First-principles data

Formula  Symmetry  Functional  Result  lab value
NaAtO<sub>2</sub>F<sub>2</sub>  No. 63  r2SCAN shifted to the HSE06 gap  refractive index in the long-wavelength limit 1.79; electronic contribution to the dielectric constant 3.20; refractive index at 589 nm 1.82; optical anisotropy Δn in the long-wavelength limit 0.258; birefringence at 589 nm 0.288; ν<sub>d</sub> 31  -
CdCrO4  C2/m  r2SCAN shifted to the HSE06 gap  refractive index in the long-wavelength limit 2.08; electronic contribution to the dielectric constant 4.34; refractive index at 589 nm 2.17; optical anisotropy Δn in the long-wavelength limit 0.059; birefringence at 589 nm 0.059; ν<sub>d</sub> 16  -
KPb<sub>2</sub>Br<sub>5</sub>  No. 140  r2SCAN shifted to the HSE06 gap with spin–orbit coupling  refractive index in the long-wavelength limit 2.25; electronic contribution to the dielectric constant 5.07; refractive index at 589 nm 2.39; optical anisotropy Δn in the long-wavelength limit 0.067; birefringence at 589 nm 0.081; ν<sub>d</sub> 11  KPb2Br5 (monoclinic, P21/c): refractive index = 2.189 (at 630 nm, least principal value)
K<sub>4</sub>Ti<sub>2</sub>(O<sub>2</sub>)<sub>2</sub>F<sub>8</sub>·H<sub>2</sub>O  No. 15  r2SCAN shifted to the HSE06 gap  refractive index in the long-wavelength limit 1.53; electronic contribution to the dielectric constant 2.35; refractive index at 589 nm 1.55; optical anisotropy Δn in the long-wavelength limit 0.088; birefringence at 589 nm 0.102; ν<sub>d</sub> 43  -
NH<sub>4</sub>NiGa<sub>2</sub>(PO<sub>4</sub>)<sub>3</sub>·2H<sub>2</sub>O  No. 15  r2SCAN+U shifted to the HSE06 gap  refractive index in the long-wavelength limit 1.60; electronic contribution to the dielectric constant 2.56; refractive index at 589 nm 1.61; optical anisotropy Δn in the long-wavelength limit 0.036; birefringence at 589 nm 0.038; ν<sub>d</sub> 73  -
Tl<sub>2</sub>CrZr<sub>2</sub>S<sub>6</sub>  No. 12  r2SCAN shifted to the HSE06 gap  refractive index in the long-wavelength limit 3.17; electronic contribution to the dielectric constant 10.1; refractive index at 589 nm 2.56; optical anisotropy Δn in the long-wavelength limit 0.672; birefringence at 589 nm 0.524; direct absorption onset at α = 1 μm⁻¹ 0.94 eV  -
KPa(PO<sub>4</sub>)<sub>2</sub>  No. 147  r2SCAN shifted to the HSE06 gap  refractive index in the long-wavelength limit 1.65; electronic contribution to the dielectric constant 2.73; refractive index at 589 nm 1.68; optical anisotropy Δn in the long-wavelength limit 0.033; birefringence at 589 nm 0.035; ν<sub>d</sub> 37  -
AgPuBr5  C2/c  r2SCAN+rVV10 shifted to the HSE06 gap  refractive index in the long-wavelength limit 2.22; electronic contribution to the dielectric constant 4.94; refractive index at 589 nm 2.23; optical anisotropy Δn in the long-wavelength limit 0.166; birefringence at 589 nm 0.170; direct absorption onset at α = 1 μm⁻¹ 1.30 eV  -
LiCaBiCl<sub>6</sub>  No. 163  r2SCAN shifted to the HSE06 gap with spin–orbit coupling  refractive index in the long-wavelength limit 1.94; electronic contribution to the dielectric constant 3.77; refractive index at 589 nm 2.02; optical anisotropy Δn in the long-wavelength limit 0.041; birefringence at 589 nm 0.044; ν<sub>d</sub> 16  -
CsInBiH  No. 156  r2SCAN+rVV10 shifted to the HSE06 gap  refractive index in the long-wavelength limit 3.43; electronic contribution to the dielectric constant 11.7; refractive index at 589 nm 3.10; optical anisotropy Δn in the long-wavelength limit 1.383; birefringence at 589 nm 0.568; direct absorption onset at α = 1 μm⁻¹ 0.47 eV  -
La<sub>2</sub>S<sub>3</sub>  No. 62  r2SCAN+rVV10 shifted to the HSE06 gap  refractive index in the long-wavelength limit 2.61; electronic contribution to the dielectric constant 6.80; refractive index at 589 nm 2.87; optical anisotropy Δn in the long-wavelength limit 0.031; birefringence at 589 nm 0.057; direct absorption onset at α = 1 μm⁻¹ 2.22 eV  La2S3 (phase not stated): refractive index = 2.85 (at 589 nm, only one index listed); La2S3 (γ, Th3P4-defect structure, I-43d): electronic permittivity = 7
ThHTeI  No. 160  r2SCAN+rVV10 shifted to the HSE06 gap  refractive index in the long-wavelength limit 2.65; electronic contribution to the dielectric constant 7.01; refractive index at 589 nm 2.89; optical anisotropy Δn in the long-wavelength limit 0.063; birefringence at 589 nm 0.107; ν<sub>d</sub> 7.3  -
Fr<sub>5</sub>RbF<sub>6</sub>  No. 12  r2SCAN shifted to the HSE06 gap  refractive index in the long-wavelength limit 1.57; electronic contribution to the dielectric constant 2.46; refractive index at 589 nm 1.58; optical anisotropy Δn in the long-wavelength limit 0.001; birefringence at 589 nm 0.001; ν<sub>d</sub> 70  -
SrCaLaSbO<sub>6</sub>  No. 2  r2SCAN shifted to the HSE06 gap  refractive index in the long-wavelength limit 1.89; electronic contribution to the dielectric constant 3.56; refractive index at 589 nm 1.91; optical anisotropy Δn in the long-wavelength limit 0.026; birefringence at 589 nm 0.028; ν<sub>d</sub> 45  -
NaSrBeF5  C2/c  r2SCAN shifted to the HSE06 gap  refractive index in the long-wavelength limit 1.38; electronic contribution to the dielectric constant 1.92; refractive index at 589 nm 1.39; optical anisotropy Δn in the long-wavelength limit 0.025; birefringence at 589 nm 0.025; ν<sub>d</sub> 110  -
CsBiIn<sub>2</sub>Cl<sub>6</sub>  No. 146  r2SCAN+rVV10 shifted to the HSE06 gap  refractive index in the long-wavelength limit 1.98; electronic contribution to the dielectric constant 3.92; refractive index at 589 nm 2.06; optical anisotropy Δn in the long-wavelength limit 0.009; birefringence at 589 nm 0.009; ν<sub>d</sub> 16  -